{"formula": "LiCuInAlS4", "sg": "I-4, no. 82", "xc": "r²SCAN", "conventional cell volume (Z = 2) [Å³]": 325.5}
{"formula": "TiP2O6F2", "sg": "P-3m1, no. 164", "xc": "HSE06+D3", "conventional cell volume [Å³]": 141.7, "number of atoms in the cell": 11}
{"formula": "Ti2N2O", "sg": "I4/mmm, no. 139", "xc": "TM", "conventional cell volume [Å³]": 142.9, "number of formula units Z": 2, "volume per atom [Å³]": 14.29}
{"formula": "CaCN2", "sg": "R-3m", "xc": "GGA-PBE", "conventional cell volume (hexagonal axes, 12 atoms) [Å³]": 178.6}
{"formula": "AgNiO2", "sg": "P63/mmc, no. 194", "xc": "GGA-PBE", "conventional cell volume (Z = 4) [Å³]": 187.2}
{"formula": "Ba2Sb2O7", "sg": "C2/m, no. 12", "xc": "r²SCAN", "conventional cell volume [Å³]": 439.4, "number of formula units Z": 2}
{"formula": "Ho2TeS2", "sg": "Immm, no. 71", "xc": "r2SCAN+rVV10", "conventional cell volume [Å³]": 292.3, "number of atoms in the cell": 10}
{"formula": "B2 CoFe", "xc": "EAM (force field)", "conventional cell volume [Å³]": 22.75, "number of atoms in the cell": 2}
{"formula": "TaW2N3", "sg": "Pm, no. 6", "xc": "r²SCAN", "conventional cell volume (Z = 1) [Å³]": 62.58}
{"formula": "RuAgF6", "sg": "R-3", "xc": "r²SCAN", "conventional cell volume (hexagonal axes) [Å³]": 345.4, "number of formula units Z": 3}
{"formula": "Tl2SmTbS4", "sg": "P2/m, no. 10", "xc": "r2SCAN+rVV10", "conventional cell volume (Z = 1) [Å³]": 211.0}
{"formula": "Ge2SbInS5", "sg": "P3m1, no. 156", "xc": "rVV10", "conventional cell volume (9 atoms) [Å³]": 204.2}
{"formula": "Sn3WO6", "sg": "C2/c, no. 15", "xc": "r²SCAN", "conventional cell volume (40 atoms) [Å³]": 755.2}
{"formula": "BaIr2Ni", "sg": "R-3m, no. 166", "xc": "GGA-PBEsol", "conventional cell volume (hexagonal axes) [Å³]": 269.7, "number of formula units Z": 3, "volume per atom [Å³]": 22.47}
{"formula": "TiTeSe4O12", "sg": "P-1", "xc": "MACE-MPA-0 (machine-learned potential)", "conventional cell volume (Z = 1) [Å³]": 290.7}
{"formula": "β-HgB4O7", "xc": "HSE06", "conventional cell volume [Å³]": 197.0, "number of atoms in the cell": 24, "volume per atom [Å³]": 8.210}